DFT results

At the r²SCAN level, NpAl2 intermetallic (space group Fd-3m) shows an enthalpy of formation of -0.39 eV atom⁻¹.
At the r2SCAN+rVV10 level, Y3AlSe6 (yttrium aluminum selenide) (space group Cmc21) shows an enthalpy of formation of -1.89 eV atom⁻¹.